First-principles data

r2SCAN run on La3Pt2Sn4 (C2/m) finished: rigidity modulus = 30.0 GPa, tensile modulus = 79.0 GPa, Poisson's ratio = 0.32, ρ_calc = 8.63 g/cm3, bulk modulus under hydrostatic loading = 64.3 GPa, universal elastic anisotropy (A_U) = 0.73
r²SCAN+U run on CsTlNi2Cr3O12 (P213, cubic) finished: rigidity modulus = 35 GPa, tensile modulus = 87 GPa